Compound, Symmetry, System, Functional, Calculated E_gap [eV]
Fr2SbCl5, "I4mm, No. 107", -, HSE06 hybrid DFT, 3.97
indium aluminum antimonide (InAl2Sb3), "Imm2, No. 44", -, PBE0, 2.13
HgReO4 (mercury(I) perrhenate), "P-1, No. 2", -, HSE06 hybrid DFT, 3.31
silver scandium fluoride (Ag6ScF12), "R-3, No. 148", -, HSE06 hybrid DFT, 0.22
hafnium vanadium nitride (HfV2N), "P4/nmm, No. 129", -, HSE12s, 0.00
Zr2GeO6, "I41/a, No. 88", -, r2SCAN meta-GGA, 4.51
francium lutetium selenide (FrLuSe2), -, "thin film exposing the (11-20) face, thickness t ≈ 8 Å (ordered-cell indices), Cs substitution at the outermost Fr sites", HSEsol, 2.88
MnPt2Ni9, -, "(0001) film, about 12 Å thick ({111} on the underlying cubic axes), with Pd for the outermost Ni", r2SCAN meta-GGA, 0.00
ordered Cs0.5Li0.5Cl, "P4/nmm, No. 129", -, HSE06 hybrid DFT, 6.64
Pd5In, P2/m, -, OFR2, 0.00
strontium gallium neptunium bromide (SrGa2NpBr8), "P2/m, No. 10", -, HSE06 hybrid DFT, 1.43
Sc2Se3O10, "P21/c, No. 14", -, HSE06 hybrid DFT, 5.67
V3(PO4)2 (vanadium(II) phosphate), "P-1, No. 2", -, r²SCAN+U, 2.16
ordered Ca0.8Sr0.2Te, "R-3m, No. 166", -, HSE06 hybrid DFT, 2.35
Cr2P3O10, "P21/m, No. 11", -, HSE06 hybrid DFT, 0.30
BaSrCa2N8, P2, -, HSE03, 0.00
CoV3S8, P63mc, -, HSE06 hybrid DFT, 0.00
thallium yttrium cadmium chloride (TlYCdCl6), "P-31c, No. 163", -, HSE06 hybrid DFT, 4.67
Zn3Cu6As4S12, "P1, No. 1", -, r2SCAN meta-GGA, 0.99
CsF2, I4/mmm, -, DFT-LDA, 0.00
potassium manganese chloride (K3MnCl5), "I4/mcm, No. 140", -, HSE06 hybrid DFT, 5.66
intermetallic CaMgY2, -, "thin film exposing the (110) face, thickness t ≈ 8 Å (ordered-cell indices), Na substitution at the outermost Ca sites", HSE06 hybrid DFT, 0.00
yttrium hafnium tantalum oxide (YHfTaO6), "P42nm, No. 102", -, r²SCAN+D3(BJ)-ATM, 4.04
MgHg2Cd2S5, Imm2, -, GW (G₀W₀@PBEsol), 1.19